When CsRh5Se8 in C2/m is calculated with r2SCAN, the E(VB) − E(VB−1) is 0.19 eV.
When Cd5ZnO6 in C2/m is calculated with r2SCAN, the E(VB) − E(VB−1) is 0.00 eV.
When Cd₂K₂Si₂O₇ in P3̄1m, #162 is calculated with r2SCAN, the E(VB) − E(VB−1) is 0.28 eV.
We ran r²SCAN+rVV10 on RhSeF in P3m1 and found that its E(VB) − E(VB−1) is 1.55 eV.
When RbMgCO₃F in P6̄2m, #189 is calculated with r2SCAN, the E(VB) − E(VB−1) is 0.26 eV.
We ran r2SCAN on AlGaIn₂S₆ in C2/c, #15 and found that its E(VB) − E(VB−1) is 0.00 eV.
We ran r²SCAN+rVV10 on Sc₅RbTe₈ in C2/m, #12 and found that its E(VB) − E(VB−1) is 0.01 eV.
We ran r²SCAN+rVV10 on NiCs₂Te₂ in Immm, #71 and found that its E(VB) − E(VB−1) is 0.34 eV.
We ran r2SCAN on NbNa₃F₈ in C2/c, #15 and found that its E(VB) − E(VB−1) is 0.00 eV.
When GaLi₄F₇ in F4̄3m, #216 is calculated with r2SCAN, the E(VB) − E(VB−1) is 0.00 eV.
When MoW₂S₆ in P3m1, #156 is calculated with r²SCAN+rVV10, the E(VB) − E(VB−1) is 0.21 eV.
We ran r2SCAN on LiCs₂F₃ in C2/m, #12 and found that its E(VB) − E(VB−1) is 0.01 eV.
We ran r²SCAN+rVV10 on AgCs₃Se in P2₁/m, #11 and found that its E(VB) − E(VB−1) is 2.15 eV.
We ran r²SCAN+rVV10 on Cs3Ge2Br4Cl3 in Imm2 and found that its E(VB) − E(VB−1) is 0.46 eV.
When BaMg₃P₄O₁₄ in P2₁/c, #14 is calculated with r2SCAN, the E(VB) − E(VB−1) is 0.00 eV.
We ran r2SCAN on RbTbMo2O8 in P-3m1 and found that its E(VB) − E(VB−1) is 0.00 eV.